VCoIr2 (P4/mmm) / DFT-r2SCAN / permittivity at 633 nm (ε1) -4.8 / permittivity at 633 nm (ε2) 48
vacancy-ordered double perovskite Cs2SnI6 / r2SCAN+rVV10 / rms displacement along one axis at 0 K (Cs) 0.056 Å / rms displacement along one axis at 0 K (Sn) 0.041 Å / rms displacement along one axis at 0 K (I) 0.052 Å
C8H10N4NiO6 (P21/c) / r2SCAN+rVV10 / mean electron mass 39.00 electron masses
HoRh3B2 (P6/mmm) / DFT-r2SCAN / nearest neighbours (Rh–B) 2.20 Å / nearest neighbours (Ho–B) 3.10 Å
w-BN (P6_3mc), mobile electrons / HSE06 with spin–orbit coupling / highest power factor over relaxation time (300 K) 5.5 ×10¹⁰ W/(m K² s) / highest power factor over relaxation time (600 K) 16 ×10¹⁰ W/(m K² s) / highest power factor over relaxation time (900 K) 28 ×10¹⁰ W/(m K² s)
LiSc(CN2)2 (Pbcn) / DFT-r2SCAN / quadrupole coupling size (Sc) 7.29 MHz / highest NQR line (Sc) 1.55 MHz / field gradient Vzz (C) -4.21 ×10²¹ V/m² / field gradient's asymmetry (C) 0.02
La3AlO (Pm-3m), +1.12% shear strain between [110] and [001] / DFT-r2SCAN / lowest optical phonon at the zone centre (negative if imaginary) 90.20 cm⁻¹
Bi2O2Te (I4/mmm), (1 0 1) face, top layer Bi, then O / DFT-r2SCAN / surface energy 0.4 J/m²
TiFeAs (P4/nmm) / DFT-r2SCAN / volume 14 Å³ per atom
6H hexagonal perovskite CsNiF3 / r2SCAN+U / energy above hull 15 meV/atom / density 5.38 g/cm³
Ca3NF3 (Pm-3m), (3 1 0) face / r2SCAN+rVV10 / surface energy 0.9 J/m²
Rb2NaVCl6 (Fm-3m) / DFT-HSE06 / sizes of the largest moments within atomic spheres (V) 1.75 μB
Be2Si2AsP3 (C2), at 300 K / DFT-r2SCAN / median free path (heat carriers) 560 nm / median speed (heat carriers) 4.2 km/s / median lifetime (heat carriers) 130 ps
Sr2Pd6AuGe (C2/m) / DFT-r2SCAN / energy of formation -0.6 eV per atom
Ta2NiAs (P21/m) / DFT-r2SCAN / volume 15 Å³ per atom
GaSbO4 (Cmmm), at 600 K / DFT-r2SCAN / median speed (heat carriers along the best direction) 3.7 km/s / median lifetime (heat carriers along the best direction) 4.2 ps
Eu2Cu5Al5 (Pmmm) / DFT-r2SCAN / nearest neighbours (Cu–Cu) 2.54 Å / nearest neighbours (Cu–Al) 2.55 Å / nearest neighbours (Eu–Cu) 3.04 Å
SrPt2Si2 (P4/nmm) / DFT-r2SCAN / energy of formation -1.0 eV per atom
a-Co54Fe30B16 / DFT-r2SCAN (remark: a learned potential made the glass) / density 8.063 g/cm³ / mean coordination 12.2 / mean bond length 2.451 Å / formation energy 0.020 eV/atom
Sr2La6Cu3IrO16 (C2/m) / DFT-r2SCAN / electron mass (along b) 1.5 m_e / electron mass (at 5° from a) 10 m_e
TiAuGa2 (P4/mmm), (1 0 1) face / DFT-r2SCAN / work function 4.4 eV
LiMnMoO4F (P-1) / DFT-r2SCAN / largest atomic moment 4.13 μB / magnetisation 0.00 T / lead of parallel spins over the best other order -22 meV per magnetic atom
WPt2Cu (P4/mmm), -0.75% biaxial strain in the (100) plane / DFT-r2SCAN / lattice constant c 7.384 Å / density 18.58 g/cm³ / mean distance to the nearest neighbour 2.677 Å / shortest distance from Cu to its first shell of neighbours 2.659 Å / longest distance from Cu to its first shell of neighbours 2.797 Å / strain normal to the (100) plane 0.611 %
Nb2B3 (Cmcm), at 300 K / DFT-r2SCAN (remark: metallic, and in good metals electrons carry most of the heat; the lattice part leaves out scattering by electrons, so may be too high) / electronic thermal conductivity by Wiedemann Franz at 300 K 62 W/(m K) / lattice thermal conductivity (a) 74 W/(m K) / lattice thermal conductivity (b) 47 W/(m K) / lattice thermal conductivity (c) 86 W/(m K)
Li2AuSn2 (I4_1/amd) / DFT-r2SCAN (remark: metallic, and in good metals electrons carry most of the heat) / bulk over shear modulus 2.26 / longitudinal sound speed 3.49 km/s / transverse sound speed 1.84 km/s / mean sound speed 2.05 km/s / Debye temperature 223 K / minimum lattice thermal conductivity 0.53 W/(m K)
ZrTeS4 (P2/m), freestanding sheet, 2 layers / r2SCAN+D3(BJ) / surface electron affinity 4.8 eV
Ba3Sr3As4P2 (P-62m), mobile electrons / HSE06 with spin–orbit coupling / highest power factor over relaxation time (with a coefficient of at least 100 microvolt per K, 900 K) 36 ×10¹⁰ W/(m K² s)
NASICON-type MnTi4(PO4)6 / r2SCAN+U / rms displacement at 298 K (O, c) 0.104 Å / rms displacement at 298 K (O, perpendicular to c) 0.104 Å
TmIr3B2 (P6/mmm) / r2SCAN with spin–orbit coupling (remark: The undoped crystal's own electrons and holes change the coefficient by 10 μV/K or more up to 10²¹ per cm³ at 300 K, up to 10²¹ at 600 K and up to 10²¹ at 900 K, and the second set's often at heavier doping and lower temperature too. Those values, of which some even have their sign reversed, hang on the overlap, and on giving electrons and holes the same relaxation time. r2SCAN can close a real gap. In the DFT code and without spin-orbit coupling, HSE06 gives these bands no gap) / undoped carriers of each sign (300 K) 2.5e+21 per cm³ / undoped carriers of each sign (600 K) 2.6e+21 per cm³ / undoped carriers of each sign (900 K) 2.8e+21 per cm³
Cl as an interstitial at the interface of MoSi2(001) on Si(110), 1.59×10¹⁴ per cm² / DFT-HSE06 (remark: another sort of site lies lower; the contact is strongly strained; a lone dopant may differ; an idealized interface; the same calculation in r2SCAN failed its lab check) / energy relative to the main interface site (as an interstitial, in the interior of Si) 2.19 eV / energy relative to the main interface site (as an interstitial, in the interface) 0.00 eV / energy relative to the main interface site (as an interstitial, in the interior of MoSi2) 6.98 eV
ZnAl8 (I4/mmm) / DFT-r2SCAN / energy of formation 0.0 eV per atom
Ta3TiV2Cu2 (Pmm2) / r2SCAN+D3(BJ) / volume 15 Å³ per atom